Computed values

formula; symmetry; method; remark; result
Cs2ThI6; Fm-3m; PET-OMat-S (machine-learned potential); -; unit cell volume (Z = 4) 1895 Å³
CoBeB; Pna21; DFT (r2SCAN); -; "unit cell volume 92.16 Å³; number of formula units Z 4"
HfMn6GaSn5; P-6m2; DFT (r2SCAN); -; unit-cell volume (Z = 1) 233.9 Å³
rhombohedral LaFeO3; R-3c; r2SCAN+rVV10; -; "volume of the unit cell (hexagonal axes) 362.1 Å³; number of atoms in the cell 30; volume per atom 12.07 Å³"
MgZn5Sb4; P-42m; SevenNet-0 (machine-learned potential); -; "unit-cell volume 264.8 Å³; number of formula units Z 1; volume per atom 26.48 Å³"
ZrNb2MoS8; Imm2; rev-vdW-DF2; -; unit cell volume (24 atoms) 469.2 Å³
Sc3CrO6; R-3; r2SCAN+U; -; "cell volume V (hexagonal axes) 681.6 Å³; number of atoms in the cell 60"
Pb2ZrTiO6; P4mm; DFT (PBEsol); -; "unit cell volume 134.2 Å³; number of atoms in the cell 10"
LaHfSbO6; P312; DFT (PBE); -; "volume of the unit cell (Z = 1) 132.9 Å³; volume per atom 14.77 Å³"
CaBi2O6; P-31m; BLYP+D3(BJ); doubtful: it relaxed to a cell whose proportions differ from the given one's by over 8%; unit cell volume (Z = 1) 137.7 Å³
LaAcH2Cl4; Pm; hybrid DFT (HSE06); -; "unit-cell volume 214.9 Å³; number of formula units Z 1; volume per atom 26.86 Å³"
antimony sulfide; P21/m; r2SCAN+rVV10; -; "unit-cell volume 252.0 Å³; number of atoms in the cell 10"
Hf6FeSn2; P-62m; hybrid DFT (HSE06); -; unit-cell volume (Z = 1) 186.2 Å³
lithium nitrate; R-3c; revPBE+D3(BJ); -; "volume of the conventional unit cell (hexagonal axes) 296.8 Å³; number of formula units Z 6; volume per atom 9.894 Å³"
AuAsSe; Pca21; HSE06+D3; -; "cell volume V 278.9 Å³; number of formula units Z 4; volume per atom 23.24 Å³"
PdPtNiSi3; Pmm2; DFT (PBEsol); -; "volume of the unit cell 85.09 Å³; number of atoms in the cell 6"
Ba2Cu3AgO4; C2/m; r2SCAN+rVV10; -; "unit cell volume (20 atoms) 333.7 Å³; volume per atom 16.68 Å³"
LiMnO(PO4); P-1; r2SCAN+U; -; cell volume V (Z = 2) 159.0 Å³
Rb2K2Zn2SiGe; Amm2; r2SCAN0; -; "unit-cell volume 524.5 Å³; number of formula units Z 2"
CuSF; C2/m; rVV10; -; unit cell volume (12 atoms) 186.2 Å³
BaFe2O2S2; C2/m; DFT (r2SCAN); -; "unit-cell volume 292.7 Å³; number of formula units Z 2"
WMo; P42/mmc; PET-OMat-S (machine-learned potential); -; "cell volume V 129.9 Å³; number of atoms in the cell 8"
BaMgHg; P63/mmc; DFT (r2SCAN); -; "volume of the conventional unit cell 204.9 Å³; number of formula units Z 2; volume per atom 34.15 Å³"
ZnSn2O5; Cmcm; DFT (PBE); -; volume of the conventional unit cell (32 atoms) 437.0 Å³
MnPdNi2; P4/mmm; DFT (PBEsol); -; volume of the conventional unit cell (Z = 1) 48.02 Å³
C2N2S; Cm; r2SCAN+D4; -; "volume of the unit cell 195.7 Å³; number of atoms in the cell 10"
CoCuAl4; P4/mmm; MACE-MPA-0 (machine-learned potential); -; unit cell volume (6 atoms) 92.90 Å³
In3PAsSb; Imm2; PET-OMAD-S (machine-learned potential); -; "cell volume V 350.7 Å³; number of atoms in the cell 12; volume per atom 29.23 Å³"
TaGe; Cmmm; DFT (r2SCAN); -; unit cell volume (8 atoms) 145.5 Å³
LaAu3Sb2; P-1; DFT (r2SCAN); -; "unit cell volume (12 atoms) 284.4 Å³; volume per atom 23.70 Å³"
ZrNbO4F; Cc; DFT (r2SCAN); -; unit cell volume (28 atoms) 358.1 Å³
La3Fe2N3P2; I4/mmm; DFT (r2SCAN); -; unit cell volume (Z = 2) 305.8 Å³